Formula & Symmetry & Theory & Result \\
\hline
Na3B7O12 & No. 219 & r2SCAN & unit cell volume (176 atoms) 2020 Å³ \\
VMo3S7Te & No. 156 & rev-vdW-DF2 & unit cell volume 220.7 Å³; number of atoms in the cell 12 \\